* LuAsS (space group I4/mmm): DFT (r2SCAN) total magnetic moment 0.00 μB/formula unit
* Ti₄CN₃ (space group R-3m): DFT (r2SCAN) total magnetic moment 0.00 μB/formula unit
* CsNbN₂ (space group I-42d): r2SCAN+rVV10 total magnetic moment 0.00 μB/formula unit
* Ba2Sr2ZnSc2HfO8Te2 (space group I-4m2): DFT (r2SCAN) total magnetic moment 0.00 μB/formula unit
* Cs₃ZnCl₅ (space group I4/mcm): DFT (r2SCAN) total magnetic moment 0.00 μB/formula unit
* Ca₃Mn₂WO₉ (space group P2₁/c): r2SCAN+U (remark: the magnetic order is undecided) total magnetic moment 8.00 μB/formula unit
* Mn₃Rh₂Al₃ (space group P-6m2): DFT (PBE) (remark: another spin order may be lower) total magnetic moment 10.63 μB/formula unit
* rhombohedral NiF3 (space group R-3c): DFT-LDA total magnetic moment 1.00 μB/formula unit
* NbRh₂B₂ (space group Cc): DFT (r2SCAN) total magnetic moment 0.00 μB/formula unit
* Rh3Ga5 (space group P-1): r2SCAN+rVV10 total magnetic moment 0.00 μB/formula unit
* CuFeS2 (space group P-4m2): DFT (r2SCAN) total magnetic moment 0.00 μB/formula unit
* Mg₂Sc₂Te₅ (space group C2/m): DFT (r2SCAN) total magnetic moment 0.00 μB/formula unit